compound & space group & system & method & CBM effective mass [m_e] \\
\hline
ScNbO4 & Cmmm & +1.6% uniaxial strain along [100], other dimensions held & HLE16 & 0.93 \\
F₅Rb₂Y & Pnma & - & r2SCAN meta-GGA & 0.53 \\
GaSiO3 & P-31m & - & HLE16 & 0.44 \\
Cr₂GeS₆V & R3 & - & r2SCAN meta-GGA & 0.93 \\
Li₂Mn₂NiO₆ & Cmce & - & r2SCAN+U & 7.10 \\
BCs₃S₃ & P6₃/m & - & r2SCAN meta-GGA & 0.68 \\
Al₄CdO₈Zn & C2/m & - & r2SCAN+D3(BJ) & 0.33 \\
Ca₆HNSi₂ & P2₁/c & - & r2SCAN meta-GGA & 0.38 \\
RbLaIn2Cl6 & R3 & - & r2SCAN+rVV10 & 14.00 \\
tetragonal scheelite LuNbO₄ & - & +2.4% biaxial strain in (001), no Poisson relaxation & DFT (PBEsol) & 2.01 \\
As₈Ca₅ & C2/m & - & r2SCAN+rVV10 & 0.43 \\
CsPH2Cl8 & P-1 & - & r2SCAN+rVV10 & 2.80 \\
CdCu₂S₃SiTe & Cm & - & MVS & 0.26 \\
CsKPtSe₂ & Imm2 & - & r2SCAN+rVV10 & 0.78 \\
CmPSe₄ & P1̄ & - & r2SCAN+rVV10 & 0.84 \\
Mo₂S₇SeW₂ & P3m1 & - & optB88-vdW & 0.66 \\